Computed values

intermetallic La3Pt8 (space group No. 115) was studied in DFT (r2SCAN), where its Fermi velocity equals 3.69 10⁵ m/s.